Formula; Space group; Theory; Result
HgAl8; I4/mmm; SG4; "volume of the unit cell (Z = 2) 303.1 Å³; volume per atom 16.84 Å³"
Ba2AgCd2V3O12; I41/acd; r2SCAN meta-GGA; "conventional cell volume 2362 Å³; number of atoms in the cell 160; volume per atom 14.76 Å³"
La2Pd2Pt2Ga3Al3; P-3m1; DFT (PBEsol); "cell volume 217.2 Å³; number of formula units Z 1; volume per atom 18.10 Å³"
KAg3Se2; C2/m; PET-MAD-S 1.6 (machine-learned potential); unit cell volume (Z = 4) 582.1 Å³
chalcopyrite ZnSnN2; I-42d; r2SCAN+rVV10; cell volume (Z = 4) 214.2 Å³
Ga13Sb8P5; I-4; r2SCAN meta-GGA; unit cell volume (Z = 2) 1309 Å³
HfZrNi2Sn2; R3m; DFT (PBE); "unit cell volume (hexagonal axes) 345.9 Å³; number of formula units Z 3; volume per atom 19.22 Å³"
KSiH3S; P21/c; HSE06 hybrid DFT; conventional cell volume (Z = 4) 492.2 Å³